crystal & symmetry & method & result \\
\hline
ZnCd$_4$S$_2$Se$_3$ & Imm2 & Stillinger-Weber (force field) & volume of the unit cell 509.5 Å³; number of formula units Z 2 \\
Al$_2$CrNb$_3$C$_2$ & P3m1 & PBEsol & volume of the unit cell (8 atoms) 107.8 Å³ \\
Cu$_4$MgY$_5$ & P4/mmm & r2SCAN & volume of the unit cell (Z = 1) 222.2 Å³ \\
BeO & P6$_3$mc & r2SCAN & unit-cell volume 54.96 Å³; number of formula units Z 4 \\
ZnCN$_2$ & I$\bar{4}$2d & HSE06 & volume of the conventional unit cell (Z = 8) 430.1 Å³ \\
CdB$_2$ & P6/mmm & PBEsol & volume of the unit cell (3 atoms) 32.61 Å³; volume per atom 10.87 Å³ \\
B$_2$AsP & Pmn2$_1$ & r2SCAN & volume of the conventional unit cell (8 atoms) 101.1 Å³ \\
NbKSeBr$_4$ & C2 & r2SCAN+rVV10 & unit cell volume (14 atoms) 435.8 Å³; volume per atom 31.13 Å³ \\